Simulation summary

HfTiSi2 (P21/m) by PET-OMat-S (machine-learned potential) -> unit cell volume 129.0 Å³, number of formula units Z 2
TiVO4 (Cmmm) by SevenNet-l3i5 (machine-learned potential) -> unit cell volume (12 atoms) 126.0 Å³
Sc3Ga2N5 (R-3m) by BEEF-vdW -> unit cell volume (hexagonal axes) 325.6 Å³, number of formula units Z 3, volume per atom 10.85 Å³
Cd3Zn2S3Se2 (Cm) by PET-MAD-S 1.6 (machine-learned potential) -> unit cell volume 481.9 Å³, number of formula units Z 2
Mg8SiGe3O16 (Pm) by PBEsol -> unit cell volume (28 atoms) 301.7 Å³, volume per atom 10.78 Å³
Zr5Ir3 (P63/mcm) by r²SCAN -> unit cell volume (Z = 2) 308.8 Å³
Rb4NbO4 (C2/m) by r²SCAN -> unit cell volume (18 atoms) 417.8 Å³
W3CrO12 (Pmm2) by PET-MAD-S 1.6 (machine-learned potential) -> unit cell volume (16 atoms) 216.9 Å³